Simulation summary

| compound | symmetry | system | theory | remark | result |
|---|---|---|---|---|---|
| YHfRu2 | P4/mmm | - | DFT (r2SCAN) | - | computed band gap including spin-orbit coupling 0.00 eV |
| 1T-HfS2 | No. 164 | Nb replacing Hf (Nb_Hf) | hybrid DFT (HSE06) | - | zero-phonon line for hole capture in charge state 0 0.96 eV; lattice reorganization energy λ (h⁺ capture, initial q = 0) 0.34 eV; mean energy of the phonons coupled to hole capture by a centre of charge 0 35 meV; Huang–Rhys factor (lower bound) for hole capture in the 0 charge state 9.7; classical energy barrier for hole capture by multiphonon emission at charge 0 0.28 eV; luminescence band maximum for radiative capture of a hole by the defect with charge 0 0.62 eV |
| BaCaMgBi2 | No. 36 | - | r²SCAN with spin–orbit coupling | The undoped crystal's own electrons and holes change the coefficient by 10 μV/K or more up to 10¹⁸ per cm³ at 300 K, up to 10¹⁹ at 600 K and up to 10²⁰ at 900 K, and the second set's often at heavier doping and lower temperature too. Those values, of which some even have their sign reversed, hang on the gap, and on giving electrons and holes the same relaxation time. r2SCAN usually makes a gap too narrow. HSE06 gives these bands a gap of 0.11 eV | number density of carriers of each sign without doping at 300 K 9.8e+17 per cm³; number density of carriers of each sign without doping at 600 K 5.9e+18 per cm³; number density of carriers of each sign without doping at 900 K 1.6e+19 per cm³ |
| Y2O2Te | No. 15 | - | DFT (r2SCAN) | - | shear modulus G 32 GPa; Young's modulus (Y) 82 GPa |